Simulation summary

Task: estimate the r2SCAN+U result for NaMn₂F₆ (C2).
Answer: density ρ 3.67 g/cc and decomposition energy (negative if stable) 47 meV/atom

Q: What does r2SCAN+rVV10 give for rock-salt TbTe?
A: The density ρ is 8.20 g/cc, the decomposition energy (negative if stable) is 33 meV/atom and the DOS at EF is 0.54 per eV per atom.

Q: What does r2SCAN+rVV10 give for Ba2CuO2I2 (C2/m)?
A: The density ρ is 5.03 g/cc and the cohesive energy is 4.40 eV per atom.

Task: estimate the r2SCAN+rVV10 result for KTl₂BiCl₆ (R-3).
Answer: density ρ 4.42 g/cc, decomposition energy (negative if stable) 47 meV/atom and cohesive energy 3.05 eV per atom